| crystal | space group | method | result |
|---|---|---|---|
| AlFe₆Ta₅ | Immm | DFT-r2SCAN | orbital-resolved DOS at EF for Ta 5d (eV⁻¹ per Ta atom) 0.59; orbital-resolved DOS at EF for Fe 3d (eV⁻¹ per Fe atom) 0.52; orbital-resolved DOS at EF for Al 3p (eV⁻¹ per Al atom) 0.32 |
| Rh₄Co₃ | I4/mmm | DFT-r2SCAN | orbital-resolved DOS at EF for Co 3d (eV⁻¹ per Co atom) 0.88; orbital-resolved DOS at EF for Rh 4d (eV⁻¹ per Rh atom) 0.89 |